learned potential, on a structure that it relaxed and DFT didn't gives a (101)-oriented surface of calcium niobium oxide (CaNb3O6) (Immm) (slab: large) an adsorption energy of H by a learned potential, on a structure that it relaxed and DFT didn't of -0.20 eV.